Formula	Space group	Case	Theory	Remark	Result
Cd2Au4La	I4/mmm, tetragonal	-	r2SCAN meta-GGA	-	density ρ 13.13 g/cc; decomposition energy (negative if stable) -40 meV/atom; cohesive energy Ec 3.42 eV/atom; DOS at the Fermi level 0.41 per eV per atom
TiPtCu4	F-43m	+3% shear strain between [110] and [001]	PET-OMat-S (machine-learned potential)	-	total energy per atom referenced to zero strain 2.193 meV/atom; tangential stress 1.812 GPa
Pr4Ga2O9	P21/c	F on O's site, site 4e at 0.42 0.0 0.11, in the growth that favours it most	r2SCAN with HSE06 band edges	further charges may be stable	defect formation energy with EF halfway between the VBM and CBM -0.54 eV
Sc4SbS3	P63/mmc	-	r2SCAN+rVV10	-	net magnetization 0.0 μ_B/atom